* LiBe5H11 (C2221): r²SCAN magnetic moment 0.00 μB/formula unit
* Li2NiO2 (P-3m1): r²SCAN (remark: other calculations of this phase find no net moment) magnetic moment 2.0 μB/formula unit
* TiIrGa5 (P4/mmm): r²SCAN magnetic moment 0.00 μB/formula unit
* MgCoMn3O8 (C2/m): r²SCAN+U magnetic moment 8.00 μB/formula unit